Formula & Space group & Case & Theory & κ$_{ph}$ ∥ a [W m⁻¹ K⁻¹] & b-axis lattice thermal conductivity [W m⁻¹ K⁻¹] & c-axis phonon thermal conductivity k$_{ph}$ [W m⁻¹ K⁻¹] \\
\hline
tetragonal In$_2$CuPSe$_2$ & #119 & T/K = 300 & r²SCAN+rVV10 & 10 & 10 & 7.8 \\